Computed values

HSE gives ScCrBr6 [P-31c] a max abs(m) in Cr atomic spheres of 2.92 Bohr magnetons.